clinopyroxene magnesium metagermanate by strained cells' stresses (r²SCAN) → longitudinal modulus M passed to AMSET 226 GPa
InGa4AlN6 (Pmm2), temperature: 300, bands: hse06, carriers: holes, doping: 19 by strained cells' stresses (r²SCAN) → longitudinal modulus M passed to AMSET 322 GPa
BiAlTeO6 (P312), temperature: 900, carriers: electrons, doping: 19 by r2SCAN meta-GGA → longitudinal modulus M passed to AMSET 259 GPa
tetragonal lanthanum silver oxysulfide (P4/nmm, no. 129) by strained cells' stresses (r²SCAN) → longitudinal modulus M passed to AMSET 130 GPa
trigonal BaMg₂P₂ (P3̄m1, no. 164) by strained cells' stresses (r²SCAN) → longitudinal modulus M passed to AMSET 109 GPa
InGaN2 (I-42d) by strained cells' stresses (r²SCAN) → longitudinal modulus M passed to AMSET 271 GPa
Cd2SnGeP4 (I-4) by strained cells' stresses (r²SCAN+rVV10) → longitudinal modulus M passed to AMSET 118 GPa